{"compound": "AuAl7F24", "space_group": "I4/m", "method": "r²SCAN0", "unit-cell volume (Z = 2) [Å³]": 755.8}
{"compound": "Cs₃KH₄", "space_group": "Pm3̄m", "method": "GGA-PBEsol", "volume of the conventional unit cell [Å³]": 232.5, "number of atoms in the cell": 8}
{"compound": "Cu₃Zn₂O₅", "space_group": "P4₂/mmc", "method": "r2SCAN meta-GGA", "unit cell volume (20 atoms) [Å³]": 224.0, "volume per atom [Å³]": 11.20}
{"compound": "Zr5TiN6", "space_group": "C2/m", "method": "GGA-PBEsol", "unit cell volume [Å³]": 274.8, "number of atoms in the cell": 24}
{"compound": "Ge6S5Se", "space_group": "P-3m1", "method": "HSE06 hybrid DFT", "volume of the conventional unit cell (Z = 1) [Å³]": 240.8}
{"compound": "α-Sn", "method": "GGA-PBEsol", "unit cell volume [Å³]": 279.8, "number of atoms in the cell": 8}
{"compound": "ZrTiO₄", "space_group": "I4̄m2", "method": "GGA-PBE", "volume of the unit cell (12 atoms) [Å³]": 157.3}
{"compound": "TaWReBe", "space_group": "F4̄3m", "method": "r2SCAN meta-GGA", "volume of the conventional unit cell [Å³]": 233.0, "number of formula units Z": 4, "volume per atom [Å³]": 14.56}
{"compound": "Fe6GaMg", "space_group": "P4/mmm", "method": "GGA-PBEsol", "volume of the conventional unit cell (Z = 1) [Å³]": 96.60}
{"compound": "KNaMn₂Cl₆", "space_group": "C2/c", "method": "r²SCAN+U+rVV10", "conventional cell volume (40 atoms) [Å³]": 1122}
{"compound": "L12 FePd₃", "space_group": "Pm3̄m", "method": "HSE06 hybrid DFT", "unit cell volume [Å³]": 57.96, "number of atoms in the cell": 4}
{"compound": "TiSi", "space_group": "P6₃/mmc", "method": "GGA-PBE", "cell volume V (Z = 2) [Å³]": 68.03}
{"compound": "Sc2Se3", "space_group": "C2/c", "method": "PET-MAD-S 1.6 (machine-learned potential)", "cell volume [Å³]": 483.1, "number of formula units Z": 4}
{"compound": "Cu₈Bi", "space_group": "P2₁/c", "method": "r2SCAN meta-GGA", "conventional cell volume (72 atoms) [Å³]": 1017, "volume per atom [Å³]": 14.13}
{"compound": "K₂MnGeSe₄", "space_group": "I4̄2m", "method": "r²SCAN+rVV10", "volume of the conventional unit cell (16 atoms) [Å³]": 418.4}
{"compound": "AuScO₂", "space_group": "R3̄m", "method": "GGA-PBEsol", "unit cell volume (hexagonal axes) [Å³]": 162.5, "number of formula units Z": 3, "volume per atom [Å³]": 13.54}
{"compound": "ZnZr3O", "space_group": "Pm-3m", "method": "HSE06 hybrid DFT", "unit cell volume (Z = 1) [Å³]": 85.65}
{"compound": "FeTl2", "space_group": "I41/amd", "method": "GGA-PBEsol", "unit-cell volume (12 atoms) [Å³]": 272.7, "volume per atom [Å³]": 22.73}
{"compound": "HfSe₂S", "space_group": "P2₁/m", "method": "optB86b-vdW", "conventional cell volume (8 atoms) [Å³]": 176.9}
{"compound": "CaIn₂Te₄", "space_group": "I422", "method": "HSE06 hybrid DFT", "volume of the unit cell (14 atoms) [Å³]": 479.5}
{"compound": "Ni₃PtSi₈", "space_group": "Pm3̄m", "method": "HSE06 hybrid DFT", "unit cell volume (12 atoms) [Å³]": 164.7}
{"compound": "Sr₄Li₃AgTe₄F₄", "space_group": "I4̄2m", "method": "GGA-PBEsol", "unit-cell volume (32 atoms) [Å³]": 688.1}
{"compound": "Mn4PSb3", "space_group": "Pm", "method": "MACE-MPA-0 (machine-learned potential)", "unit cell volume (8 atoms) [Å³]": 145.1}
{"compound": "SrBaDySbO6", "space_group": "F-43m", "method": "GGA-PBE", "unit cell volume [Å³]": 606.5, "number of atoms in the cell": 40}
{"compound": "Ca₂Al₂Se₃Te₂", "space_group": "P3̄m1", "method": "HSE06+D3", "volume of the unit cell (9 atoms) [Å³]": 262.2}
{"compound": "Be₂SnGeBi₂As₂", "space_group": "C2", "method": "GGA-PBEsol", "unit cell volume [Å³]": 394.5, "number of atoms in the cell": 16, "volume per atom [Å³]": 24.66}
{"compound": "Hf2PtS2Se4", "space_group": "Cm", "method": "r²SCAN+D3(BJ)", "conventional cell volume [Å³]": 417.6, "number of formula units Z": 2}
{"compound": "In₃Y₄BN₈", "space_group": "P3m1", "method": "r2SCAN meta-GGA", "unit-cell volume [Å³]": 255.6, "number of formula units Z": 1, "volume per atom [Å³]": 15.97}
{"compound": "Ba₇Ca₁₆CuBr₄₈", "space_group": "Cm", "method": "r²SCAN0", "unit cell volume [Å³]": 5282, "number of formula units Z": 2}
{"compound": "Bi₄Sb₂Te₃", "space_group": "P3̄m1", "method": "r²SCAN+D4", "unit cell volume [Å³]": 308.1, "number of atoms in the cell": 9}
{"compound": "Ti₂NbCN₂", "space_group": "Imm2", "method": "GGA-PBEsol", "unit cell volume (Z = 2) [Å³]": 119.0}
{"compound": "ScCu₃In₂O₆", "space_group": "C2/m", "method": "MACE-MPA-0 (machine-learned potential)", "unit-cell volume [Å³]": 335.1, "number of formula units Z": 2}